[DFT-r2SCAN] Ag2SrP4O12 (P4/nbm, no. 125): mean Ag on-site force constant = 54 N/m, mean Sr on-site force constant = 108 N/m, mean P on-site force constant = 1002 N/m, mean O on-site force constant = 372 N/m
[HSE06 + SOC] CsCO2N5 (C2/c), electrons (remark: The electrons are so heavy that they may hop rather than move in bands, which the calculation assumes): Seebeck coefficient S at T = 900 K and doping concentration 1e+18 cm⁻³ = -863 μV/K, Seebeck coefficient S at T = 900 K and doping concentration 1e+19 cm⁻³ = -664 μV/K, Seebeck coefficient S at T = 900 K and doping concentration 1e+20 cm⁻³ = -466 μV/K, Seebeck coefficient S at T = 900 K and doping concentration 1e+21 cm⁻³ = -265 μV/K
[r2SCAN+rVV10] ZrFeP (Pnma), (112) surface: surface energy = 2.06 J/m²
[HSE06 + SOC] AlGaN (Al content 31.25%)/InGaN (In content 12.5%), (0001) orientation, at the in-plane lattice constant of GaN (remark: this method failed a lab check: barrier for holes): hole barrier from Al0.3125Ga0.6875N into In0.125Ga0.875N = -0.338 eV
[r2SCAN+rVV10] HgGdRbTe3 (Cmcm, no. 63): electron effective mass m* = 0.31 mₑ
[SevenNet-l3i5 (machine-learned potential)] YTi2S (R3m, no. 160): lowest Γ-point phonon frequency excluding acoustic modes (imaginary reported as negative) = 62.01 cm⁻¹
[r2SCAN+U] Ca2MnRhO6 (P21/m): total magnetic moment per atom = 0.20 μB per atom
[DFT-r2SCAN] V2FePt3 (Cmmm), (001) surface, ending in 3 Pt over V2Fe: vacuum work function = 4.84 eV
[DFT-r2SCAN] MoCaBa2O6 (Fm-3m, no. 225), pair of Ba_Ca and Ca_Ba antisite defects, charge: 0: formation energy of a close antisite pair = 2.89 eV
[r2SCAN+U] Fe2Sr2O5 (Fmmm, no. 69): E_above_hull = 27 meV per atom, calculated density = 4.94 g/cm3
[DFT-r2SCAN] CoMg3Sc4 (P4/mmm, no. 123): total magnetic moment per atom = 0.12 μB per atom
[DFT-r2SCAN] Cr2V2Ti (Cmcm, no. 63): EFG tensor eigenvalue Vzz for Ti = -1.04 ×10²¹ V/m², asymmetry parameter of the electric field gradient at Ti = 0.97, absolute value of eQV_zz/h at the titanium nucleus = 6.22 MHz, highest pure quadrupole resonance frequency of titanium = 1.20 MHz
[DFT-r2SCAN] IrNiSrP2 (I-4m2, no. 119): EFG tensor eigenvalue Vzz for Sr = -2.08 ×10²¹ V/m², asymmetry parameter of the electric field gradient at Sr = 0.00, absolute value of eQV_zz/h at the strontium nucleus = 15.3 MHz, highest pure quadrupole resonance frequency of strontium = 2.55 MHz, EFG tensor eigenvalue Vzz for Ni = 3.81 ×10²¹ V/m², asymmetry parameter of the electric field gradient at Ni = 0.00
[DFT-r2SCAN] AlGa2Zn (P4/mmm, no. 123) (remark: elastically unstable): elastic constant C11 = 91.5 GPa, elastic constant C12 = 64.9 GPa, elastic constant C13 = 56.9 GPa, elastic constant C33 = 106 GPa, elastic constant C44 = -12.8 GPa, elastic constant C66 = 9.9 GPa
[DFT-r2SCAN] RhNi3Mg2 (R-3m, no. 166): absolute value of eQV_zz/h at the nickel nucleus = 4.29 MHz, highest pure quadrupole resonance frequency of nickel = 2.47 MHz, EFG tensor eigenvalue Vzz for Rh = -4.38 ×10²¹ V/m², asymmetry parameter of the electric field gradient at Rh = 0.00
[DFT-r2SCAN] CaBa2SeO6 (Fm-3m, no. 225): electron effective mass m* = 0.57 mₑ